Simulation summary

- Sn7GeAs8Se8 [P2]: LDA mixing enthalpy with respect to Pnna GeAsSe and Pnna SnAsSe 3.565 meV per atom